Computed values

Task: estimate the DFT (r2SCAN) result for NpCr$_{2}$Si$_{2}$C [P4/mmm].
Answer: lowest volume plasmon energy E$_{p}$ 17.33 eV, solar absorptance of an opaque sample 50 %, luminous transmittance T$_{lum}$ for a 10 nm thin film 24 % and spectral width of the indefinite-permittivity range 0.00 eV